At the HSE06 level, Ti₃TaZn₂ (space group P3̄m1, trigonal) shows a formation energy of -0.04 eV atom⁻¹.